Simulation summary

Calculations on TmCo2Ga3 [P6/mmm] with r2SCAN meta-GGA yield a bulk modulus of 125 GPa. With MS2, we obtain for ReB4 [P63/mmc] a bulk modulus of 330 GPa. Calculations on Sr3Li2Ge3 [Cmcm] with r2SCAN+rVV10 yield a bulk modulus of 37 GPa. Calculations on NiLa2O4 [I4/mmm] with r2SCAN+U yield a bulk modulus of 160 GPa. Calculations on Zr6NS [R32] with r2SCAN meta-GGA yield a bulk modulus of 125 GPa. Calculations on W13Ta3 [Pm-3m] with r2SCAN meta-GGA yield a bulk modulus of 300 GPa. With MACE-MPA-0+D3(BJ) (machine-learned potential), we obtain for Y2Se3 [R-3c] a bulk modulus of 59 GPa. Calculations on zinc-blende InSb [F-43m] with MS2 yield a bulk modulus of 42 GPa. In experiments on it, the bulk modulus is 48 GPa (zincblende, low-temperature limit). With SevenNet-l3i5 (machine-learned potential), we obtain for CuInSn6 [R-3] (remark: doubtful: it relaxed to a cell whose proportions differ from the given one's by over 8%) a bulk modulus of 43 GPa. Calculations on NiCoFeV [Pmmm] with DFT (PBEsol) (remark: doubtful) yield a bulk modulus of 235 GPa. Calculations on VSc3O6 [R-3] with r2SCAN+U yield a bulk modulus of 188 GPa. Calculations on YCaSi2 [Amm2] with r2SCAN meta-GGA yield a bulk modulus of 74 GPa.